Simulation summary

## NpAs<sub>2</sub> in P4/nmm
DFT-r2SCAN results
nearest neighbours (As–As): 2.83 Å
nearest neighbours (Np–As): 2.89 Å

## Sn<sub>2</sub>AgLa in Cmcm
DFT-r2SCAN results
nearest neighbours (Ag–Sn): 2.75 Å
nearest neighbours (Sn–Sn): 2.78 Å
nearest neighbours (La–Sn): 3.55 Å

## HgPd<sub>3</sub>Mg<sub>2</sub> in Cmmm
DFT-r2SCAN results
nearest neighbours (Mg–Pd): 2.76 Å
nearest neighbours (Pd–Hg): 2.78 Å

## Ta<sub>2</sub>Hf<sub>3</sub>Ge<sub>3</sub> in P6<sub>3</sub>/mcm
DFT-r2SCAN results
nearest neighbours (Hf–Ge): 2.70 Å
nearest neighbours (Ta–Ta): 2.70 Å

## BaPd2Se4 in P21/m
r²SCAN+rVV10 results
nearest neighbours (Se–Se): 2.41 Å
nearest neighbours (Pd–Se): 2.45 Å
nearest neighbours (Ba–Se): 3.27 Å

## Ga<sub>2</sub>Zn<sub>5</sub>Sr<sub>5</sub> in C2/m
DFT-r2SCAN results
nearest neighbours (Zn–Ga): 2.55 Å
nearest neighbours (Zn–Zn): 3.09 Å
nearest neighbours (Sr–Ga): 3.23 Å

## Au<sub>6</sub>TiY in Pmm2
DFT-r2SCAN results
nearest neighbours (Au–Au): 2.80 Å
nearest neighbours (Ti–Au): 2.83 Å
nearest neighbours (Y–Au): 2.96 Å

## K2CdHfS4 in P2/m
DFT-r2SCAN results
nearest neighbours (Hf–S): 2.57 Å
nearest neighbours (Cd–S): 2.68 Å
nearest neighbours (K–S): 3.05 Å

## Y<sub>8</sub>As<sub>3</sub>S<sub>4</sub> in C2/m
DFT-r2SCAN results
nearest neighbours (Y–S): 2.77 Å
nearest neighbours (Y–As): 2.81 Å

## Np<sub>2</sub>Na<sub>3</sub>SbTe<sub>6</sub> in C2/m
r²SCAN+rVV10 results
nearest neighbours (Sb–Te): 3.08 Å
nearest neighbours (Np–Te): 3.15 Å
nearest neighbours (Na–Te): 3.21 Å

## Sc2AuSn in P21/m
DFT-r2SCAN results
nearest neighbours (Sc–Au): 2.81 Å
nearest neighbours (Au–Sn): 2.88 Å

## Sr<sub>3</sub>GeN<sub>3</sub> in R-3
DFT-r2SCAN results
nearest neighbours (Ge–N): 1.92 Å
nearest neighbours (Sr–N): 2.57 Å